[r2SCAN+rVV10] amorphous Hf0.7Zr0.19Nb0.11O2.055 (remark: a learned potential made the glass; this method failed its lab check; its conductivities tend to be low): kAF (T = 100 K) = 0.427 W/mK, kAF (T = 150 K) = 0.598 W/mK, kAF (T = 200 K) = 0.728 W/mK, kAF (T = 250 K) = 0.824 W/mK, kAF (T = 400 K) = 0.978 W/mK, kAF (T = 500 K) = 1.03 W/mK
[r2SCAN+rVV10] amorphous Hf60La40 oxynitride with 46% N (remark: a learned potential made the glass; this method failed its lab check; its conductivities tend to be low): kAF (T = 100 K) = 0.402 W/mK, kAF (T = 150 K) = 0.525 W/mK, kAF (T = 200 K) = 0.615 W/mK, kAF (T = 250 K) = 0.678 W/mK, kAF (T = 400 K) = 0.776 W/mK, kAF (T = 500 K) = 0.806 W/mK
[r2SCAN+rVV10] amorphous Al0.7Si0.3OxNy (N/(N+O) = 0.25) (remark: a learned potential made the glass; this method failed its lab check; its conductivities tend to be low): kAF (T = 100 K) = 0.507 W/mK, kAF (T = 150 K) = 0.802 W/mK, kAF (T = 200 K) = 1.03 W/mK, kAF (T = 250 K) = 1.19 W/mK, kAF (T = 400 K) = 1.48 W/mK, kAF (T = 500 K) = 1.57 W/mK
[r2SCAN+rVV10] amorphous As13Ge48Te39 (remark: a learned potential made the glass; this method failed its lab check; its conductivities tend to be low): kAF (T = 100 K) = 0.161 W/mK, kAF (T = 150 K) = 0.170 W/mK, kAF (T = 200 K) = 0.174 W/mK, kAF (T = 250 K) = 0.175 W/mK, kAF (T = 400 K) = 0.177 W/mK, kAF (T = 500 K) = 0.178 W/mK
[r2SCAN+rVV10] amorphous B–N–H (45 at.% B, 45 at.% N and 10 at.% H, ρ = 2.559 g/cm³) (remark: a learned potential made the glass; this method failed its lab check; its conductivities tend to be low): kAF (T = 100 K) = 0.426 W/mK, kAF (T = 150 K) = 0.764 W/mK, kAF (T = 200 K) = 1.10 W/mK, kAF (T = 250 K) = 1.40 W/mK, kAF (T = 400 K) = 2.05 W/mK, kAF (T = 500 K) = 2.32 W/mK
[r2SCAN+rVV10] amorphous Al68Mg22Si10 oxide (remark: a learned potential made the glass; this method failed its lab check; its conductivities tend to be low): kAF (T = 600 K) = 1.73 W/mK
[r2SCAN+rVV10] amorphous Hf0.76La0.16Si0.08OxNy (N/(N+O) = 0.44) (remark: a learned potential made the glass; this method failed its lab check; its conductivities tend to be low): kAF (T = 100 K) = 0.379 W/mK, kAF (T = 150 K) = 0.506 W/mK, kAF (T = 200 K) = 0.602 W/mK, kAF (T = 250 K) = 0.673 W/mK, kAF (T = 400 K) = 0.789 W/mK, kAF (T = 500 K) = 0.825 W/mK
[r2SCAN+rVV10] amorphous C35B30N19Si16 at 2.620 g/cm³ (remark: a learned potential made the glass; this method failed its lab check; its conductivities tend to be low): kAF (T = 100 K) = 0.461 W/mK, kAF (T = 150 K) = 0.790 W/mK, kAF (T = 200 K) = 1.07 W/mK, kAF (T = 250 K) = 1.29 W/mK, kAF (T = 400 K) = 1.68 W/mK, kAF (T = 500 K) = 1.82 W/mK
[r2SCAN+rVV10] amorphous La54Hf46 oxide (remark: a learned potential made the glass; this method failed its lab check; its conductivities tend to be low): kAF (T = 600 K) = 0.829 W/mK
[r2SCAN+rVV10] amorphous In0.73Ga0.27O1.5 (remark: a learned potential made the glass; this method failed its lab check; its conductivities tend to be low): kAF (T = 100 K) = 0.437 W/mK, kAF (T = 150 K) = 0.568 W/mK, kAF (T = 200 K) = 0.658 W/mK, kAF (T = 250 K) = 0.720 W/mK, kAF (T = 400 K) = 0.814 W/mK, kAF (T = 500 K) = 0.842 W/mK
[r2SCAN+rVV10] amorphous Si61Ti30Nb9 oxide (remark: a learned potential made the glass; this method failed its lab check; its conductivities tend to be low): kAF (T = 600 K) = 0.987 W/mK
[r2SCAN+rVV10] amorphous Si–N–H (54 at.% Si, 25 at.% N and 21 at.% H, ρ = 2.555 g/cm³) (remark: a learned potential made the glass; this method failed its lab check; its conductivities tend to be low): kAF (T = 600 K) = 0.922 W/mK